First-principles data

Formula & Symmetry & System & Functional & Remark & Surface energy [J/m²] \\
\hline
(112̄2)-oriented trigonal ZrTiVMn₃ surface & P3̄m1, #164 & - & r²SCAN & - & 2.05 \\
(100)-oriented tetragonal Ba₃TiO₅ surface & I4/mcm, #140 & terminated by Ba over 2 O & r²SCAN & - & 0.66 \\
(011)-oriented orthorhombic B₆TeO₁₂ surface & Pnnm, #58 & - & r²SCAN & may be polar & 0.77 \\
(211)-oriented tetragonal ZrNb₉ surface & P4/m, #83 & - & r²SCAN & - & 2.35 \\